First-principles data

Formula, Space group, System, observed, Method, Remark, Result
Fe1.125Si1.875N4, "P63/m, hexagonal", substitutionally disordered alloy, -, DFT-r2SCAN, -, ΔH_mix 106.7 meV/atom; regular-solution interaction parameter 1.063 eV per shared site; mass density 3.65 g/cm3; relative volume deviation from Vegard's law 3.1 %
La3Al2Sn2, "Immm, orthorhombic", -, -, DFT-r2SCAN, "metallic, and in good metals electrons carry most of the heat", "ratio of bulk to shear moduli (K/G) 1.53; vl 4.43 km s⁻¹; vt 2.62 km s⁻¹; average elastic wave velocity vm 2.90 km s⁻¹; θ_Debye 280 K; κph,min 0.57 W/(m·K)"
a-Sr0.7Ge0.3O1.3 deposited on Si, -, -, -, r2SCAN with hybrid band edges, a learned potential made the glass; this method failed its lab check, CBM of Sr0.7Ge0.3O1.3 relative to Si 0.93 eV; VBM of Si relative to Sr0.7Ge0.3O1.3 3.112 eV
wurtzite InN, P63mc, -, formation enthalpy -4.8 kcal/mol (298 K), "MACE-MPA-0 (a learned potential that was trained on PBE), at its own relaxed structure and not DFT's", -, enthalpy of formation 0.09 eV per atom